With LDA, we obtain for SiSTe (space group P21/c) a harmonic mean of the directional hole effective masses of 1.555 mₑ.